Simulation summary

Within DFT-HSE06, CrTcO4Cl (P-1) is found to have a calculated band gap of 1.76 eV.

A (11-20) slab of Ga<sub>3</sub>AlP<sub>2</sub>Sb<sub>2</sub> (#160) (4.1 Å film) was studied in BEEF-vdW, where its calculated band gap equals 1.68 eV.

Na<sub>2</sub>SrBe<sub>2</sub>F<sub>8</sub> (#166) (+1.2% shear strain between [11-20] and [1-100]) was studied in DFT-HSE06, where its calculated band gap equals 9.40 eV.

KFeRhCl<sub>6</sub> (#149) was studied in DFT-HSE06, where its calculated band gap equals 2.61 eV.

K<sub>2</sub>MgZnSTe<sub>2</sub> (#8) (on the lattice of K2ZnCdSTe2) was studied in DFT-PBEsol, where its calculated band gap equals 2.02 eV.

Within DFT-r2SCAN, CrPd<sub>6</sub>Sb (#123) is found to have a calculated band gap of 0.00 eV.

Tl<sub>2</sub>ZnSiTe<sub>4</sub> (#121) was studied in DFT-HSE06, where its calculated band gap equals 0.88 eV.

A (1 0 0) slab of IrCu (#12) (10.7 Å film) was studied in DFT-HSE06, where its calculated band gap equals 0.00 eV.

Zn2SnO4 (I-42m) was studied in HSEsol, where its calculated band gap equals 2.61 eV.

Within DFT-HSE06, LiTiCl<sub>4</sub> (#10) is found to have a calculated band gap of 2.93 eV.

ammonium bromide (NH<sub>4</sub>Br) (#44) was studied in DFT-HSE06 (remark: doubtful: the pseudopotential, basis or grid may have caused an error), where its calculated band gap equals 7.24 eV.

Ca<sub>2</sub>CuTcO<sub>6</sub> (#14) was studied in r²SCAN+U, where its calculated band gap equals 0.15 eV.